Computed values

Ba<sub>2</sub>HfTiRh<sub>2</sub>Sb<sub>4</sub> (No. 21) by AM05 => cell volume V 513.0 Å³, number of atoms in the cell 20
Fe4Pd (I4/mmm) by r²SCAN => unit cell volume 126.2 Å³, number of atoms in the cell 10, volume per atom 12.62 Å³
Ti3O3N2 (Cm) by r²SCAN => unit cell volume (Z = 4) 364.2 Å³
ReFePdNi<sub>5</sub> (No. 123) by AM05 => unit-cell volume (Z = 1) 92.19 Å³
La<sub>2</sub>YAg<sub>6</sub>Al<sub>6</sub> (No. 69) by GGA-PBEsol => cell volume 1229 Å³, number of atoms in the cell 60, volume per atom 20.49 Å³
LiNbO3-type InFeO<sub>3</sub> by r²SCAN (remark: not the ground state) => volume of the conventional unit cell (hexagonal axes, Z = 6) 344.1 Å³
Ta<sub>3</sub>CN<sub>2</sub> (No. 38) by GGA-PBEsol => volume of the conventional unit cell (12 atoms) 137.4 Å³
Cu<sub>3</sub>AsS<sub>4</sub> (No. 121) by HSE => unit cell volume 295.2 Å³, number of formula units Z 2